{"formula": "triclinic VLaSe4", "sg": "P-1, #2", "xc": "r2SCAN+rVV10", "mean Bader charge on lanthanum atoms [e]": 1.85, "mean Bader charge on vanadium atoms [e]": 1.42, "mean Bader charge on selenium atoms [e]": -0.82}
{"formula": "Rb2NaNpSe4", "sg": "P2/m", "xc": "r2SCAN+rVV10", "mean Bader charge on rubidium atoms [e]": 0.79, "mean Bader charge on sodium atoms [e]": 0.86, "mean Bader charge on neptunium atoms [e]": 1.89, "mean Bader charge on selenium atoms [e]": -1.08}
{"formula": "SrPd3Ge2", "sg": "Imma", "xc": "r2SCAN", "mean Bader charge on strontium atoms [e]": 1.41, "mean Bader charge on palladium atoms [e]": -0.52, "mean Bader charge on germanium atoms [e]": 0.08}
{"formula": "orthorhombic Ca5Si2Bi2", "sg": "Cmce, #64", "xc": "r2SCAN+rVV10", "mean Bader charge on calcium atoms [e]": 1.37, "mean Bader charge on silicon atoms [e]": -1.59, "mean Bader charge on bismuth atoms [e]": -1.82}
{"formula": "monoclinic Pd2RhSr6", "sg": "P21/c, #14", "xc": "r2SCAN", "mean Bader charge on strontium atoms [e]": 1.05, "mean Bader charge on rhodium atoms [e]": -2.19, "mean Bader charge on palladium atoms [e]": -2.06}
{"formula": "tetragonal AuPt2Ti2", "sg": "P4/mbm, #127", "xc": "r2SCAN", "mean Bader charge on titanium atoms [e]": 1.59, "mean Bader charge on platinum atoms [e]": -1.32, "mean Bader charge on gold atoms [e]": -0.53}
{"formula": "orthorhombic Cd2Na2F7", "sg": "Cmmm, #65", "xc": "r2SCAN", "mean Bader charge on sodium atoms [e]": 0.92, "mean Bader charge on cadmium atoms [e]": 1.57, "mean Bader charge on fluorine atoms [e]": -0.71}
{"formula": "orthorhombic AlZnSc", "sg": "Immm, #71", "xc": "r2SCAN", "mean Bader charge on scandium atoms [e]": 1.43, "mean Bader charge on zinc atoms [e]": -1.30, "mean Bader charge on aluminum atoms [e]": -0.13}
{"formula": "orthorhombic Cu2BCl6", "sg": "Ibam, #72", "xc": "r2SCAN+U+rVV10", "mean Bader charge on copper atoms [e]": 0.82, "mean Bader charge on boron atoms [e]": 2.04, "mean Bader charge on chlorine atoms [e]": -0.61}
{"formula": "CaNi5As2", "sg": "Immm", "xc": "r2SCAN", "mean Bader charge on calcium atoms [e]": 1.38, "mean Bader charge on nickel atoms [e]": -0.07, "mean Bader charge on arsenic atoms [e]": -0.52}
{"formula": "monoclinic Zr3HfSc2N6", "sg": "C2/m, #12", "xc": "r2SCAN", "mean Bader charge on scandium atoms [e]": 1.78, "mean Bader charge on hafnium atoms [e]": 2.17, "mean Bader charge on zirconium atoms [e]": 2.01, "mean Bader charge on nitrogen atoms [e]": -1.96}
{"formula": "α-Cu2P2O7", "xc": "r2SCAN", "mean Bader charge on copper atoms [e]": 1.33, "mean Bader charge on phosphorus atoms [e]": 3.89, "mean Bader charge on oxygen atoms [e]": -1.49}